## K4CuAgAs2 (C2/m), at 300 K
r2SCAN+rVV10 results
cubic forces at classical thermal displacements percent of harmonic: 26
four phonon percent of heat carrying phonons scattering: 12
tunnelling percent of conductivity: 10